First-principles data

Pu5Pb3 (I4/mcm, #140) | r2SCAN | sizes of spin moments (with spin-orbit coupling, Pu) 5.15 μB | sizes of spin moments (with spin-orbit coupling, Pb) 0.16 μB | net spin moment (with spin-orbit coupling) 28.48 μB per formula unit
AgScUSe4 (Imma) | r2SCAN+rVV10 | sizes of spin moments (with spin-orbit coupling, U) 1.87 μB
PaPuS4 (P4/mmm, #123) | r2SCAN | sizes of spin moments (with spin-orbit coupling, Pa) 0.18 μB | sizes of spin moments (with spin-orbit coupling, Pu) 4.47 μB | net spin moment (with spin-orbit coupling) 4.79 μB per formula unit
LiScPu2O8 (Cmmm) | r2SCAN+U | sizes of spin moments (with spin-orbit coupling, Pu) 1.82 μB
TaFe2Pt8 (C2/m, #12) | r2SCAN | sizes of spin moments (with spin-orbit coupling, Fe) 3.43 μB | net spin moment (with spin-orbit coupling) 7.93 μB per formula unit
Ti2Zn2Sn (Cmmm) | r2SCAN | sizes of spin moments (with spin-orbit coupling, Ti) 0.31 μB
Ba2NiIrO6 (Fm-3m, #225) | r2SCAN+U | sizes of spin moments (with spin-orbit coupling, Ni) 1.72 μB | sizes of spin moments (with spin-orbit coupling, Ir) 1.05 μB | sizes of spin moments (with spin-orbit coupling, O) 0.19 μB
PtVTe2 (P21/c, #14) | r2SCAN+rVV10 | sizes of spin moments (with spin-orbit coupling, V) 1.69 μB
Hf2CoCu (P4/mmm, #123) | r2SCAN | sizes of spin moments (with spin-orbit coupling, Hf) 0.21 μB | sizes of spin moments (with spin-orbit coupling, Co) 1.49 μB | net spin moment (with spin-orbit coupling) 0.49 μB per formula unit
AgAu2O4 (I41/a, #88) | r2SCAN | sizes of spin moments (with spin-orbit coupling, Ag) 0.39 μB | net spin moment (with spin-orbit coupling) 0.99 μB per formula unit
LiLaPu2N4 (Cmcm, #63) | r2SCAN | sizes of spin moments (with spin-orbit coupling, Pu) 3.40 μB
PbCeCu2Cl8 (P-1) | r2SCAN+rVV10 | sizes of spin moments (with spin-orbit coupling, Ce) 0.68 μB | sizes of spin moments (with spin-orbit coupling, Cu) 0.25 μB